DFT results

| formula | symmetry | functional | remark | result |
|---|---|---|---|---|
| InZn2AgSe4 | Fmm2 | PBE+D3 | - | unit-cell volume 807.6 Å³; number of formula units Z 4 |
| Co2P2O7 (cobalt pyrophosphate) | C2/m | SCAN+rVV10 | - | unit-cell volume (Z = 2) 233.5 Å³ |
| SnIn3Cu | C2/m | r²SCAN | - | unit-cell volume 468.6 Å³; number of formula units Z 4; volume per atom 23.43 Å³ |
| SnZrY | P4/nmm | r²SCAN | - | unit-cell volume (6 atoms) 157.8 Å³; volume per atom 26.30 Å³ |
| SrBa5B2P2O6 | P-6m2 | r²SCAN | - | unit-cell volume (16 atoms) 347.1 Å³; volume per atom 21.70 Å³ |
| CsCl-type CoTi | - | GGA-PBE | doubtful | unit-cell volume 26.22 Å³; number of formula units Z 1 |
| Ni3Fe3MgP4 | P-6m2 | r²SCAN | - | unit-cell volume 130.8 Å³; number of formula units Z 1 |
| PdLaGeP | P4/nmm | optPBE-vdW | - | unit-cell volume 175.4 Å³; number of atoms in the cell 8 |
| CaCu3AlSi | P2/m | r²SCAN | - | unit-cell volume (Z = 1) 91.92 Å³ |
| Hf4Cu2LiNaSe10 | Amm2 | MACE-MPA-0+D3(BJ) (machine-learned potential) | - | unit-cell volume 776.9 Å³; number of formula units Z 2; volume per atom 21.58 Å³ |
| pyrite-type osmium disulfide | - | r²SCANh | - | unit-cell volume (Z = 4) 177.5 Å³; volume per atom 14.79 Å³ |
| SnInCl3 | Pnma | r²SCAN+rVV10 | - | unit-cell volume (20 atoms) 559.0 Å³; volume per atom 27.95 Å³ |
| Zr3WSe4Te4 | P3m1 | rVV10 | - | unit-cell volume (Z = 1) 327.8 Å³ |
| Cr2K3P3S12 | P2_1/c | r²SCAN0 | it relaxed far from the starting structure | unit-cell volume 2183 Å³; number of formula units Z 4; volume per atom 27.29 Å³ |
| Zn2HgTe3 | Imm2 | HSE06+D3 | - | unit-cell volume 352.0 Å³; number of formula units Z 2 |
| Pd4Au | R-3m | GGA-PBE | - | unit-cell volume (hexagonal axes, Z = 3) 239.2 Å³ |
| Ir2LiSi | Fm-3m | r²SCAN+rVV10 | - | unit-cell volume 190.6 Å³; number of formula units Z 4 |
| KRh4O8 | I4/m | GGA-PBE | - | unit-cell volume 316.7 Å³; number of atoms in the cell 26 |
| ZnCr4SiB4 | Cmmm | r²SCAN | - | unit-cell volume 181.4 Å³; number of atoms in the cell 20 |
| Au9Pd2La3 | Immm | r²SCAN | - | unit-cell volume (28 atoms) 598.4 Å³ |
| Pd3ZrSc2 | P4/mmm | r²SCAN+SOC | - | unit-cell volume (6 atoms) 108.1 Å³ |
| AgTbLa2 | I4/mmm | MACE-MPA-0 (machine-learned potential) | - | unit-cell volume 493.6 Å³; number of atoms in the cell 16 |
| WTaC2 | Pmm2 | r²SCAN | - | unit-cell volume 43.91 Å³; number of atoms in the cell 4; volume per atom 10.98 Å³ |
| SrIF (strontium fluoroiodide) | P4/nmm | r²SCAN | - | unit-cell volume (6 atoms) 166.5 Å³ |
| InNaCs2F6 | Fm-3m | SevenNet-l3i5 (machine-learned potential) | - | unit-cell volume (Z = 4) 744.8 Å³; volume per atom 18.62 Å³ |
| 2H-niobium disulfide | - | PBE+D3(BJ) | - | unit-cell volume (6 atoms) 112.3 Å³ |
| Au2TbLa3As4 | R-3m | r²SCAN | - | unit-cell volume (hexagonal axes, 30 atoms) 757.8 Å³; volume per atom 25.26 Å³ |
| Al2GaSc3N6 | P-3m1 | DFT-LDA | - | unit-cell volume 115.7 Å³; number of formula units Z 1 |
| CuMgGe | P4/nmm | r²SCAN | - | unit-cell volume 97.86 Å³; number of formula units Z 2 |
| GeAs4Te7 | P-3m1 | r²SCAN+D4 | - | unit-cell volume 335.5 Å³; number of formula units Z 1 |
| RuV2Ta | F-43m | r²SCAN+rVV10 | - | unit-cell volume 228.3 Å³; number of formula units Z 4 |
| PbNaKCl6 | P-31c | r²SCAN+rVV10 | - | unit-cell volume (Z = 2) 535.1 Å³; volume per atom 29.73 Å³ |